DFT results

SCAN predicts that MgTe (magnesium telluride) (F4̄3m) has a unit-cell volume of 268.5 Å³, a number of atoms in the cell of 8 and a volume per atom of 33.56 Å³.
HSE predicts that Cs2Li2HfS4 (C222) has a unit-cell volume of 526.3 Å³ and a number of formula units Z of 2.
r²SCAN gives PtZn₂Al (F4̄3m) a unit-cell volume of 227.5 Å³, a number of atoms in the cell of 16 and a volume per atom of 14.22 Å³.
r²SCAN predicts that TaAlSi (P3₁12) has a unit-cell volume (Z = 3) of 138.7 Å³.
r²SCAN gives Sc₂NiB₆ (Pbam) a unit-cell volume of 329.4 Å³ and a number of formula units Z of 4.
r2SCAN+rVV10 gives Hg8ZnTe9 (C2) a unit-cell volume of 1097 Å³ and a number of formula units Z of 2.
PET-MAD-S 1.6 (machine-learned potential) predicts that Bi₂Se₃ (dibismuth triselenide) (P31c) has a unit-cell volume of 619.4 Å³ and a number of formula units Z of 4.
BLYP predicts that MgZn₃Te₄ (P3m1) has a unit-cell volume of 264.2 Å³ and a number of formula units Z of 1.
r2SCAN+U predicts that Rb₂CuCo₃F₁₂ (P1̄) has a unit-cell volume of 269.5 Å³, a number of atoms in the cell of 18 and a volume per atom of 14.97 Å³.
GGA-PBEsol predicts that YCoIn₅ (P4/mmm) has a unit-cell volume (7 atoms) of 150.0 Å³ and a volume per atom of 21.43 Å³.
GGA-PBEsol gives CuInW2S8 (C2/c) a unit-cell volume (48 atoms) of 1031 Å³.
HSE gives Cu₂GeSSe₂ (Cmc2₁) a unit-cell volume of 498.0 Å³, a number of formula units Z of 4 and a volume per atom of 20.75 Å³.
r²SCAN predicts that Hf2CoIr (P4/mmm) has a unit-cell volume of 67.28 Å³ and a number of atoms in the cell of 4.
GGA-PBEsol gives Nb₃AlC₂N₂ (P3m1) a unit-cell volume (8 atoms) of 102.3 Å³ and a volume per atom of 12.79 Å³.
r²SCAN predicts that AlTa₃N₄ (P6₃/mmc) has a unit-cell volume (Z = 2) of 161.4 Å³.
r²SCAN predicts that Ti₄C₃O (Pm3̄m) has a unit-cell volume of 79.60 Å³ and a number of formula units Z of 1.